Calculated properties

- monoclinic CoBr$_{2}$·6H$_{2}$O [C2/m, monoclinic]: r2SCAN+U+rVV10 antiferromagnetic transition temperature 4.5 K, T$_{MF}$ 6.6 K, Curie-Weiss temperature θ$_{CW}$ -6.6 K, width of the magnon spectrum 1.1 meV, spin-wave velocity v$_{sw}$ (maximum) 1.0 km/s, lowest magnon velocity 0.30 km/s; vs experiment: Néel temperature = 3.15 K
- tetragonal KSb$_{4}$F$_{13}$ [I$\bar{4}$, tetragonal]: r2SCAN meta-GGA maximum Pockels coefficient r$_{max}$ 11.4 pm/V, maximum electro-optic figure of merit n³r 47.2 pm/V, maximum electro-optic figure of merit n³r/ε (ε along the field) 2.58 pm/V
- rhombohedral CaIn$_{2}$SnBr$_{6}$ [R3, rhombohedral]: r2SCAN+SOC spin splitting of the valence band 3 meV, linear-in-k valence-band spin-splitting parameter 0.09 eV Å, spin splitting Δ$_{CB}$ 4 meV, linear spin-splitting coefficient of the conduction band 0.11 eV Å
- double perovskite Ba2MgWO6 [Fm-3m], F on O's site: r2SCAN with HSE06 band edges (remark: further charges may be stable) donor level (+/0) above E$_{v}$ 3.38 eV, donor level (+/0) below E$_{c}$ 0.94 eV
- orthorhombic C$_{8}$H$_{6}$AgF$_{6}$N$_{4}$P [Fdd2, orthorhombic]: HSE06 hybrid DFT calculated smallest direct gap 3.74 eV, calculated energy gap including spin-orbit interaction 3.71 eV
- 4H-SnS2 [P63mc], at 8 GPa: DFT-LDA median photon energy hν for optical transitions 4.519 eV
- Ti3RuCN3 [P4mm], on the lattice of Ti3NbCN3: r2SCAN meta-GGA D(E) averaged from about 0.2 eV below to about 0.2 eV above E$_{F}$ 0.358 states/eV per atom
- orthorhombic HfPtSi [Pnma, orthorhombic], electrons in the conduction band: r2SCAN+SOC (remark: The undoped crystal's own electrons and holes change the coefficient by 10 μV/K or more up to 10²⁰ per cm³ at 300 K, up to 10²⁰ at 600 K and up to 10²¹ at 900 K, and the second set's often at heavier doping and lower temperature too. Those values hang on the overlap, and on giving electrons and holes the same relaxation time. HSE06 gives these bands no gap) maximum power factor per unit relaxation time (PF/τ) at 300 K 4.3 ×10¹⁰ W/(m K² s), maximum power factor per unit relaxation time (PF/τ) at 600 K 15 ×10¹⁰ W/(m K² s), maximum power factor per unit relaxation time (PF/τ) at 900 K 25 ×10¹⁰ W/(m K² s)
- MnAlSi [I4mm]: r2SCAN meta-GGA dω/dP of the highest-frequency phonon 3.5 cm-1/GPa, mode Grüneisen parameter of the highest-frequency phonon 1.30, min. Grüneisen γ (modes ≥ 50 cm-1) 1.3, modulus of volume elasticity 188 GPa
- tetragonal Ti$_{4}$RuCo$_{4}$Ni [P4/mmm, tetragonal]: r2SCAN meta-GGA (remark: doubtful: it includes the strain energy of another functional's geometry) enthalpy of formation -0.29 eV atom⁻¹
- Ca2MnWN4 [Pmn21]: r2SCAN meta-GGA m$_{e}$* (DOS) 2.5 m₀, N$_{C}$ (300 K) 1e+20 per cm³, energy offset of the next same-spin conduction band 0.00 eV, hole effective mass m$_{h}$* 9.8 m₀, m$_{h}$* (DOS) 9.1 m₀, effective valence band density of states (300 K) 6.9e+20 per cm³
- trigonal KCaAcBr$_{6}$ [P$\bar{3}$1c, trigonal]: r2SCAN+rVV10 mean Bader basin volume V$_{Bader}$ of K 22.5 Å^3, mean Bader basin volume V$_{Bader}$ of Ca 13.7 Å^3, mean Bader basin volume V$_{Bader}$ of Ac 25.7 Å^3, mean Bader basin volume V$_{Bader}$ of Br 45.2 Å^3